Calculated properties

formula, space group, system, theory, remark, result, observed
CsO6SV, Pbcm, -, r2SCAN, -, average Bader volume per Cs atom 36.1 Å3; average Bader volume per V atom 7.1 Å3; average Bader volume per S atom 3.6 Å3; average Bader volume per O atom 16.7 Å3, -
Ga5MnNi6, Cmmm, -, r2SCAN, -, 3d-projected local density of states at the Fermi level per eV per manganese atom 0.30; 3d-projected local density of states at the Fermi level per eV per nickel atom 0.52; 4s-projected local density of states at the Fermi level per eV per gallium atom 0.052; 4p-projected local density of states at the Fermi level per eV per gallium atom 0.25, -
C13H15N3O8, P-1, -, r2SCAN+rVV10 shifted to the HSE06 gap, -, zero-frequency electronic refractive index 1.73; high-frequency dielectric constant 2.99; optical constant n at 589 nm 1.77; static electronic birefringence 0.374; refractive-index anisotropy at 589 nm 0.414; Abbe number Vd 25, -
MnS2, P2_1/c, -, r2SCAN, -, E_hull 237 meV/atom; E_coh per atom 3.59 eV atom⁻¹; mass density 4.87 g/cc, "MnS2 (hauerite, Pa-3): density = 3.46 g/cm³ (from specific gravity)"
PbPdTi (100) surface, P-4, -, r2SCAN, -, surface energy γ 1.28 J m-2, -
BAsO3, P-1, -, r2SCAN+rVV10, -, bulk modulus K 27 GPa, -
SrMg2BiSb, P3m1, -, HSE06 + SOC, -, intrinsic electrical conductivity divided by the relaxation time at 600 K 0.0015 ×10¹⁸ per Ω m s; intrinsic electrical conductivity divided by the relaxation time at 900 K 0.046 ×10¹⁸ per Ω m s, -
Ag2AlZn5, I4/mmm, started as I4mm, SevenNet-0 (machine-learned potential), -, atomic volume 15.7 Å³ per atom, -
Ni4Sn3Sb, Pmm2, "(001) surface, ending in Sn over 2 Ni and Sn", r2SCAN, -, work function φ 4.39 eV, -
Cl3FSi, Pnma, -, r2SCAN, -, r²SCAN energy gap without spin-orbit interaction 6.53 eV, -
Fr3H7W, Fmm2, -, r2SCAN, -, E_hull 0.0 meV/atom; mass density 6.47 g/cc; ΔHf (incl. SOC) -0.146 eV atom⁻¹, -
CCaCuFe, P4/nmm, -, r2SCAN, -, Ca-site Vzz -4.15 ×10²¹ V/m²; asymmetry parameter of the electric field gradient at Ca 0.00; magnitude of the Ca quadrupole coupling constant 4.09 MHz; highest nuclear quadrupole resonance frequency of calcium 0.877 MHz; Fe-site Vzz 5.76 ×10²¹ V/m²; asymmetry parameter of the electric field gradient at Fe 0.00, -
SbAsSe3, P21/c, -, r2SCAN+rVV10, -, formation energy -0.20 eV atom⁻¹, -
Li4Pd3Ga, R-3m, -, r2SCAN, -, mass density 6.42 g/cc; decomposition energy (negative if stable) 0 meV/atom; E_coh per atom 3.18 eV atom⁻¹; DOS at the Fermi level 0.35 per eV per atom, -
P4Pr3Rb3S16, P-1, "H_i center, in the growth that favours it most", r2SCAN+rVV10 with HSE06 band edges, -, defect formation energy at the valence band maximum (q = +1) -0.22 eV; defect formation energy at the valence band maximum (q = 0) 1.98 eV; defect formation energy at the valence band maximum (q = -1) 3.73 eV, -
LiO4PZn, I-4, -, r2SCAN, -, lattice parameter a 4.716 Å; c lattice constant 7.408 Å; mass density 3.372 g/cc; mean nearest-neighbour (NN) spacing 1.664 Å, -
Ba2PuTaO6, C2/m, -, r2SCAN+U, -, atomic volume 15.8 Å³ per atom, -
HgI3Li (150) surface, Cmc2_1, -, r2SCAN+rVV10, perhaps lowered by a distortion, surface energy γ 0.21 J m-2, -
KMnO6Ru, P312, -, r2SCAN, -, atomic volume 14.4 Å³ per atom, -
Nb2V3Ir, P63/mmc, -, r2SCAN, -, asymmetry parameter of the electric field gradient at Nb 0.00; magnitude of the Nb quadrupole coupling constant 1.12 MHz; highest nuclear quadrupole resonance frequency of niobium 0.186 MHz; asymmetry parameter of the electric field gradient at V 1, -
K2Al2O(OH)6, Aea2, -, r2SCAN, -, 44 component of the elastic stiffness tensor in Voigt notation 14.1 GPa; 55 component of the elastic stiffness tensor in Voigt notation 11.4 GPa; 66 component of the elastic stiffness tensor in Voigt notation 8.6 GPa, -
BaNiO3, P6_3mc, -, PBEsol+DMFT, -, computed band gap Eg 1.86 eV, -
IrMoNb2, P4/mmm, -, r2SCAN, -, ⟨q_Bader⟩(Nb) 1.00 e; ⟨q_Bader⟩(Mo) -0.49 e; ⟨q_Bader⟩(Ir) -1.52 e, -
Co2InLa6, C2/m, -, r2SCAN, -, average Bader volume per La atom 27.7 Å3; average Bader volume per Co atom 22.7 Å3; average Bader volume per In atom 44.2 Å3, -
Ta2N (0001)/TlBiTe2 (0001) stack, -, -, r2SCAN+rVV10, -, shortest interfacial contact distance 2.77 Å; interface dipole (ID) 1.30 eV, -
Ir8Rh (100) surface, I4/mmm, 4.1 Å film, PBEsol, -, surface energy γ 3.37 J m-2, -
MgSe2Zn, I-42d, holes, HSE06 + SOC, -, maximum PF/τ at 300 K 8.2 ×10¹⁰ W/(m K² s); maximum PF/τ at 600 K 26 ×10¹⁰ W/(m K² s); maximum PF/τ at 900 K 50 ×10¹⁰ W/(m K² s), -
C10H22Br2N4O2, P-1, -, r2SCAN+rVV10, -, computed min. direct gap 4.83 eV, -
B4Fe3W, Pc, -, r2SCAN, -, mass density 9.253 g/cc; mean nearest-neighbour (NN) spacing 2.000 Å; lattice parameter a 4.232 Å; b 4.234 Å; c lattice constant 8.190 Å; lattice parameter β (conventional cell) 105.2 degrees, -
SiO2 (001) [I-42d]/Cu2WS4 (001) stack, -, -, r2SCAN+rVV10, -, shortest interfacial contact distance 1.78 Å, -
As6O11Sr2, P1, conduction-band electrons, r2SCAN + SOC, -, maximum PF/τ at 300 K 7.6 ×10¹⁰ W/(m K² s); maximum PF/τ at 600 K 12 ×10¹⁰ W/(m K² s); maximum PF/τ at 900 K 13 ×10¹⁰ W/(m K² s), -
Li2Rh3Si5 (021) surface, Ibam, -, r2SCAN, -, surface energy γ 1.33 J m-2, -